Simulation summary

crystal, case, theory, E_form at the VBM (q = +1) [eV], E_form at the VBM (q = 0) [eV], E_form at the VBM (q = -1) [eV]
scheelite-type barium tungsten oxide, "F atom occupying an O lattice site (FO), defect formation energy minimized over growth conditions", r2SCAN with HSE06 band edges, -2.54, 1.72, 6.70